{"compound": "Ga3PAs2", "space_group": "Imm2", "method": "r2SCAN", "mean electron mass [electron masses]": 0.06}
{"compound": "CeO3Sr", "space_group": "P3m1", "system": "ε_biax = -3% in the (0001) plane, all other strains zero", "method": "PBEsol", "remark": "doubtful", "mean electron mass [electron masses]": 8.72}
{"compound": "w-BN", "space_group": "P63mc", "method": "AM05", "mean electron mass [electron masses]": 0.41}
{"compound": "B3InN4", "space_group": "P-43m", "system": "biaxially strained by +1.5% in the (001) plane", "method": "PBEsol", "mean electron mass [electron masses]": 1.03}